Computed values

Ni$_{19}$O$_{21}$ (space group C2/m)
functional: r²SCAN+U
remark: the magnetic order is undecided
net magnetisation per formula unit: 2.68 μB

Cu15Mg8Ge8NbTe32 (space group I-4)
functional: r²SCAN+rVV10
remark: the magnetic order is undecided
total spin moment per formula unit: 1.12 μB

In$_2$MnHf$_2$S$_6$ (space group C2/m)
functional: HSE06 hybrid DFT
remark: another spin order may be lower
net moment: 5.00 μB/formula unit

Sc3CoGa5 (space group Amm2)
functional: r2SCAN meta-GGA
magnetic moment: 0.00 μB per formula unit